Computed values

Calculations on rhombohedral TiBaO3 (+1.5% biaxial strain in the (0001) plane) with PET-OMAD-S+D3(BJ) (machine-learned potential) yield a strain energy E_s of 5.724 meV per atom and an average in-plane stress (σ_xx + σ_yy)/2 (tensile > 0) of 4.749 GPa.